At the r2SCAN meta-GGA level, GaNi10B3 [Fm-3m] shows a mean atoms-in-molecules (AIM) basin volume for Ni of 10.5 Å³, a mean atoms-in-molecules (AIM) basin volume for Ga of 11.8 Å³ and a mean atoms-in-molecules (AIM) basin volume for B of 7.1 Å³.
According to r2SCAN+U, VNb3Mn2O12 [Pc] has an effective valence band density of states (300 K) of 5e+20 cm⁻³, an E(VB) − E(VB−1) in the spin channel of the valence-band maximum of 0.00 eV and an absolute energy difference between the majority- and minority-spin VBMs of 1.49 eV.
According to HSE06+SOC, Cd7ZnTe8 [F-43m] has a σ/τ at zero doping and T = 900 K of 0.0012 ×10¹⁸ per Ω m s.
At the r2SCAN meta-GGA level, W2CuYbO8 [P2/c] shows an interband ε2 at 3 eV of 4.1 and an interband ε2 at 5 eV of 3.9.
According to r2SCAN+rVV10, C7H5Br2O2Re [P2_1/m] has a vib. free energy (50 K) of 167 meV/atom, a vib. free energy (100 K) of 164 meV/atom, a vib. free energy (200 K) of 154 meV/atom, a vib. free energy (298 K) of 139 meV/atom, a vib. free energy (600 K) of 68 meV/atom and a vib. free energy (1000 K) of -68 meV/atom.
At the r2SCAN meta-GGA level, GaLaBaO4 [P2_12_12_1] shows a root mean square displacement (RMSD) of Ba along the crystallographic a axis at 298 K of 0.096 Å, an rms vibrational amplitude of Ba in the b direction at 298 K of 0.090 Å, a 298 K rms displacement ⟨u_c²⟩^(1/2) of barium atoms of 0.089 Å, a root mean square displacement (RMSD) of La along the crystallographic a axis at 298 K of 0.071 Å, an rms vibrational amplitude of La in the b direction at 298 K of 0.073 Å and a 298 K rms displacement ⟨u_c²⟩^(1/2) of lanthanum atoms of 0.071 Å.
At the HSE06 hybrid DFT level, MnGa2S4 [I-4] (+1.5% biaxial strain in the (001) plane) shows a lowest zone-center optical phonon frequency (negative if imaginary) of 106.2 cm^-1.
According to HSE06 hybrid DFT, CuHf2As3 [P-4m2] has a theoretical band gap of 0.00 eV.